NaRhSi₂O₆ in No. 15 | r2SCAN+SOC | valence spin splitting: 0.00 meV | valence spin splitting coefficient α: 0.00 eV Å | conduction spin splitting: 0.00 meV | conduction spin splitting coefficient α: 0.00 eV Å
Hf₂Ti₄AgSb (hafnium titanium silver antimonide) in No. 6 | r2SCAN | mean distance from the Ag site to its 12 nearest neighbours: 2.946 Å
BaMgGeS4 in P21/m | r2SCAN+rVV10 | elastic constant (C46): -0.3 GPa
Tl₃InBr₆ (thallium indium bromide) in No. 84 | r2SCAN+rVV10 | energy above hull: 0.0 meV/atom | cohesive energy: 2.86 eV/atom | density: 6.42 g/cm³ | formation energy with spin-orbit coupling: -0.940 eV/atom
Ba2Cu3O4Cl2 in I4/mmm | rev-vdW-DF2 | formation energy: -1.7 eV per atom
sulvanite-type Cu₃TaS₄ | an optimally tuned hybrid (PBE-based) | tuned share of exact exchange at short range: 23.2 % | spread of the Wannier function that it's tuned on: 0.64 Å²
Ba₂AgGa₃Al₄ intermetallic in No. 115 | r2SCAN | absorption of a small sphere in water (400 to 700 nm): 12 μm²/μm³ | absorption of a small sphere in water (700 to 1350 nm): 5.5 μm²/μm³
KGaSe2 in C2/c | r2SCAN+rVV10 | electron mass (at 3° from the normal to the ab plane): 0.37 m_e | electron mass (across that direction): 0.22 m_e
Sr3Ag2Zn2 in C2/m | r2SCAN | electrons per atom (filled shells, Ag 4d): 9.9 | band centre from the Fermi level (filled shells, Ag 4d): -5.00 eV | electrons per atom (filled shells, Zn 3d): 10 | band centre from the Fermi level (filled shells, Zn 3d): -7.48 eV
Mg₂Hf₂VN₅ (magnesium hafnium vanadium nitride) in No. 12 | r2SCAN | formation energy: -1.6 eV per atom
SrPd2In5 in Immm | r2SCAN | highest phonon energy: 27 meV
Ni3Al in I4/mmm | OFR2 | density of states within about 0.2 eV of the Fermi level: 1.308 states/eV per atom | mean Fermi velocity: 1.807 10⁵ m/s
amorphous B0.7Si0.3O1N0.43 on Si | dielectric-dependent PBE0 (remark: a learned potential made the glass; this method failed its lab check) | calculated insulator gap: 7.870 eV
SrMg₃Ga₂ intermetallic in No. 12 | r2SCAN | plasma frequency: 3.75 eV | rms Fermi velocity: 6.19 ×10⁵ m/s | resistivity times mean free path: 22.8 ×10⁻¹⁶ Ω m² | lowest plasma frequency: 2.70 eV | highest plasma frequency: 4.43 eV | resistivity times mean free path along best axis: 16.7 ×10⁻¹⁶ Ω m²
3R graphite (C), at 3 GPa | rev-vdW-DF2 | lowest optical phonon at the zone centre (negative if imaginary): 846.0 cm⁻¹
W5VN6 in P-6m2 | r2SCAN | formation energy: -0.4 eV per atom
C₆H₈N₂O₄S in No. 11 | r2SCAN+rVV10 shifted to the HSE06 gap | refractive index at long wavelengths: 1.69 | electronic permittivity: 2.87 | refractive index at 589 nm: 1.73 | birefringence at long wavelengths: 0.328 | birefringence at 589 nm: 0.362 | Abbe number: 31
CoF₂ (cobalt fluoride) in No. 62 | r2SCAN+U | formation energy: -2.3 eV per atom; vs measured: CoF2 (tetragonal, P42/mnm): formation enthalpy -666 kJ/mol, or -2.3 eV/atom
Ga₂S₃ (gallium sulfide) in No. 166, negative charge carriers (e⁻) | r2SCAN+SOC (remark: The undoped crystal's own electrons and holes change the coefficient by 10 μV/K or more up to 10¹⁸ per cm³ at 600 K and up to 10¹⁹ at 900 K, and the second set's often at heavier doping and lower temperature too. Those values hang on the gap, and on giving electrons and holes the same relaxation time. r2SCAN usually makes a gap too narrow) | highest power factor over relaxation time (300 K): 7.4 ×10¹⁰ W/(m K² s) | highest power factor over relaxation time (600 K): 21 ×10¹⁰ W/(m K² s) | highest power factor over relaxation time (900 K): 40 ×10¹⁰ W/(m K² s)
Bi₃O₃S in No. 148 | r2SCAN | volume: 20 Å³ per atom
CsGaGeSe₃ in No. 63 | r2SCAN+rVV10 | quadrupole coupling size (Ga): 28.2 MHz | highest NQR line (Ga): 14.3 MHz | field gradient Vzz (Ge): 1.04 ×10²¹ V/m² | field gradient's asymmetry (Ge): 0.64 | quadrupole coupling size (Ge): 4.94 MHz | highest NQR line (Ge): 0.795 MHz
AgIr(SO₄)₂ in No. 12, hole transport | HSE06+SOC | Seebeck coefficient at 600 K (doping 1e+18 per cm³): 778 μV/K | Seebeck coefficient at 600 K (doping 1e+19 per cm³): 579 μV/K | Seebeck coefficient at 600 K (doping 1e+20 per cm³): 380 μV/K | Seebeck coefficient at 600 K (doping 1e+21 per cm³): 179 μV/K
zinc-blende Si₀.₅Ge₀.₅ in No. 216, interstitial H atom adjacent to an interstitial H atom, ordered alloy | HSE06 | net spin moment (charge 0): 0 μB
Cs in No. 63 | r2SCAN | energy above hull: 0.0 meV/atom | cohesive energy: 0.68 eV/atom | density: 1.77 g/cm³; vs measured: Cs (Im-3m): cohesive energy 76.5 kJ/mol (enthalpy of atomisation); Cs (bcc, Im-3m): density 1.873 g/cm³ (293 K)
a-Al₀.₉Sc₀.₁O₁.₅/4H-SiC interface | r2SCAN (remark: a learned potential made the glass) | insulator density: 2.88 g/cm³ | insulator's optical permittivity: 2.71
YCuAu intermetallic in No. 63 | r2SCAN | mean Bader charge (Y): 1.75 e | mean Bader charge (Cu): -0.76 e | mean Bader charge (Au): -0.99 e
Ba₆Te₅Se in No. 12 | r2SCAN+rVV10 shifted to the HSE06 gap | calculated onset above band gap: 0.36 eV | onset of direct absorption at 10 per μm: 2.91 eV | direct absorption at 589 nm: 0.00 per μm | efficiency of an ideal solar cell 0.5 μm thick by direct absorption: 7.5 %
LaMgIrO6 in P312 | r2SCAN | mean Bader basin volume (La): 19.2 Å³ | mean Bader basin volume (Mg): 4.5 Å³ | mean Bader basin volume (Ir): 10.0 Å³ | mean Bader basin volume (O): 14.5 Å³
Te2Se in R3m, sheet, 1 layer | rVV10 | cleavage energy: 0.4 J/m²
ordered Hf₀.₂₅Ti₀.₇₅O₂ in No. 2, Al atom occupying a Ti lattice site, Wyckoff site 2i, x = 0.23, y = 0.79, z = 0.52 | HSE06 | transition level above valence band (+1/-1): 1.00 eV | transition level below conduction band (+1/-1): 3.05 eV
SiTe in No. 160, (112̄0) face | r2SCAN | surface energy: 0.3 J/m²
Cu₂ZnSiTeS₃ in No. 8, at T = 300 K | r2SCAN | frequency below which heat is carried in 100 nm grains (50%): 46 cm-1 | frequency below which heat is carried in 100 nm grains (90%): 88 cm-1